With r2SCAN meta-GGA, we obtain for Ba2PrSbO6 (space group #148) a mass density at room temperature of 6.50 g/cm^3, a static-lattice bulk modulus of 132 GPa, a bulk modulus (0 K) of 129 GPa, a bulk modulus (300 K) of 127 GPa, a constant-pressure heat capacity at room temperature of 210 J/(mol K) and a specific heat capacity at room temperature of 0.331 J g⁻¹ K⁻¹. When Ba2PrSbO6 (Fm-3m) is measured, the density is 6.676 g/cm³.